Calculated properties

With r²SCAN, we obtain for the BaSrGa3(010) surface (Cmcm) (outermost layer Ba, subsurface Ga) a surface energy of 0.24 J/m2.
With r²SCAN, we obtain for the La4MnOS6(10-10) surface (P63mc) (outermost layer a half-occupied layer of Mn, subsurface S) a surface energy of 0.67 J/m2.
Calculations on the (110) surface of Ag2In2SiS6 (Cc) with r²SCAN+rVV10 (remark: may be polar) yield a surface energy of 0.57 J/m2.
Calculations on the ordered Cd0.875Zn0.125Te(331) surface (F-43m) with r²SCAN+rVV10 yield a surface energy of 0.47 J/m2.
Calculations on the Ca7BeMn8Te8O48(0001) surface (P3) with r²SCAN+U (remark: may be polar) yield a surface energy of 1.08 J/m2.
Calculations on the YCo2Si2(100) surface (I4/mmm) (11.5 Å thick layer) with r²SCAN yield a surface energy of 2.34 J/m2.
Calculations on the Sc3P2(100) surface (Pnma) (outermost layer Sc, subsurface P and Sc) with r²SCAN yield a surface energy of 1.16 J/m2.
With r²SCAN, we obtain for the BaRhSn4(201) surface (Pmma) a surface energy of 0.34 J/m2.
With r²SCAN+rVV10, we obtain for the chalcopyrite BeGeP2(213) surface (remark: may be polar) a surface energy of 1.45 J/m2.
With r²SCAN, we obtain for the IrPt3Si2(210) surface (P-4m2) a surface energy of 2.18 J/m2.
With r²SCAN+rVV10, we obtain for the Tl2W3Te7I6(20-21) surface (P31m) a surface energy of 0.16 J/m2.
Calculations on the ZrTa2N(110) surface (P4/nmm) with r²SCAN yield a surface energy of 2.22 J/m2.
With r²SCAN, we obtain for the 6H-SiC(21-30) surface a surface energy of 3.30 J/m2. When SiC (phase not stated) is measured, the mean surface energy is 2.8 J/m² (ceramic).
With r²SCAN, we obtain for the (221) surface of Rh (Pm-3m) a surface energy of 0.27 J/m2.
Calculations on the (211) surface of MgNb2O6 (P42/mnm) with r²SCAN yield a surface energy of 1.18 J/m2.
With r²SCAN+rVV10, we obtain for the rhombohedral Sb2Te3(01-111) surface (outermost layer Te (out of SbTe), subsurface Sb (out of SbTe) and Te) a surface energy of 0.31 J/m2.
With r²SCAN+rVV10, we obtain for the (010) surface plane of montroydite (HgO) (Pnma) a surface energy of 0.38 J/m2.
With r²SCAN, we obtain for the (1-11) surface plane of Ag3Mo3O9(AsO4) (P-1) a surface energy of 0.47 J/m2.
Calculations on the ordered GaP0.8Sb0.2(100) surface (I-4) (13.2 Å thick layer) with PET-OMAD-S+D3(BJ) (machine-learned potential) yield a surface energy of 1.30 J/m2.
Calculations on the NiCu4Ge(010) surface (P21/m) (spin polarisation off) with r²SCAN yield a surface energy of 1.37 J/m2.
With r²SCAN, we obtain for the CoAuAgSn2(11-20) surface (P3m1) (6.5 Å thick layer) (remark: doubtful: the cells may differ in a second way, such as a distortion that only some of them made, so their differences needn't come from the stated change) a surface energy of 0.67 J/m2.
With r²SCAN, we obtain for the CoTeO3(100) surface (Pbca) a surface energy of 0.35 J/m2.
Calculations on the Be2HgP2(01-12) surface (P-3m1) with r²SCAN+rVV10 (remark: perhaps lowered by a distortion) yield a surface energy of 0.60 J/m2.
With r²SCAN, we obtain for the wurtzite-kesterite Cu2ZnSiS4(010) surface (outermost layer CuZnS2, subsurface SiS) a surface energy of 0.37 J/m2.
Calculations on the Pd2CuIn(100) surface (I4/mmm) with r²SCAN yield a surface energy of 1.42 J/m2.
Calculations on the ErFe2Si2(103) surface (I4/mmm) (outermost layer Fe, subsurface Si) with r²SCAN yield a surface energy of 1.68 J/m2.
Calculations on the Ta2Co3Cu3(010) surface (Cm) (7.2 Å thick layer) with LDA (remark: doubtful: it includes the strain energy of another functional's geometry) yield a surface energy of 3.20 J/m2.
Calculations on the (111) surface of K2C2O4 (Pbam) with r²SCAN+rVV10 yield a surface energy of 0.34 J/m2.
With r²SCAN, we obtain for the (110) surface of CaAl4O7 (C2/c) (ending in O over Al) a surface energy of 1.62 J/m2.
Calculations on the MgBe12C5N2(0001) surface (R-3m) with r²SCAN yield a surface energy of 1.55 J/m2.
Calculations on the YMg5Rh6(100) surface (Cmmm) (outermost layer YMg5Rh6, subsurface YMg5Rh6) with r²SCAN yield a surface energy of 1.61 J/m2.
With r²SCAN+rVV10, we obtain for the (101) surface plane of guanajuatite (Bi2Se3) (outermost layer Se, subsurface Se) a surface energy of 0.32 J/m2.